Calculated properties

a SrF$_2$ (110) [Fm$\bar{3}$m]/Zn$_3$P$_2$ (100) [P4$_2$/nmc] stack was studied in r2SCAN+rVV10 with HSE06 band edges, where its valence offset (film less substrate) equals -6.17 eV and its conduction offset (film less substrate) equals 1.73 eV.

a RuAs$_2$ (001) [Pnnm]/LiO (0001) [P6$_3$/mmc] stack was studied in r2SCAN+rVV10 with HSE06 band edges, where its valence offset (film less substrate) equals 0.569 eV and its conduction offset (film less substrate) equals -2.79 eV.